{"compound": "Gd6UO12", "space_group": "R-3", "method": "DFT-LDA", "remark": "other calculations of this phase find no net moment", "magnetic moment [μB/formula unit]": 42.00}
{"compound": "AlAg2Mn2S6", "space_group": "C2/m", "method": "HSEsol", "total magnetic moment per formula unit [μB]": 7.00}
{"compound": "Au2BaGeSe4", "space_group": "P-42_1c", "method": "r2SCAN+rVV10", "net magnetic moment [μB per formula unit]": 0.00}
{"compound": "SnCdNa2", "space_group": "P6_3/mmc", "method": "DFT (r2SCAN)", "net magnetic moment [μB per formula unit]": 0.00}
{"compound": "MnHgSe2", "space_group": "P3m1", "method": "r2SCAN+rVV10", "magnetic moment [μB per formula unit]": 0.00}
{"compound": "KYbP2O7", "space_group": "P21/c", "method": "DFT (r2SCAN)", "magnetic moment per formula unit [μB]": 1.00}
{"compound": "AlAuHf", "space_group": "P6_3mc", "method": "DFT (r2SCAN)", "total spin moment per formula unit [μB]": 0.00}
{"compound": "RhFeZr2", "space_group": "Fm-3m", "method": "DFT (r2SCAN)", "net moment [μB/formula unit]": 1.10}
{"compound": "CoIr", "space_group": "Fddd", "method": "HISS", "remark": "another spin order may be lower", "M_tot per f.u. [Bohr magnetons]": 2.12}
{"compound": "Zn2CdMgO4", "space_group": "I-42m", "method": "DFT (r2SCAN)", "magnetic moment per formula unit [μB]": 0.00}
{"compound": "Ca4Ni9O17", "space_group": "C2", "method": "DFT (r2SCAN)", "remark": "another spin order may be lower", "net magnetic moment [μB per formula unit]": 14.01}
{"compound": "Th4CSe3", "space_group": "R-3m", "method": "DFT (r2SCAN)", "magnetic moment [μB/formula unit]": 0.00}
{"compound": "GaLaCaO4", "space_group": "Pnma", "method": "DFT (r2SCAN)", "net moment [μB/formula unit]": 0.00}
{"compound": "Th2COF2", "space_group": "R3m", "method": "hybrid DFT (HSE06)", "total spin moment per formula unit [μB]": 0.00}
{"compound": "VHf3S8", "space_group": "P2/m", "method": "LDA (VWN)", "remark": "another spin order may be lower", "total magnetic moment [μB/formula unit]": 1.01}
{"compound": "tungsten dioxide (WO2)", "space_group": "P2_12_12_1", "method": "r2SCAN+U", "magnetic moment per formula unit [μB]": 0.00}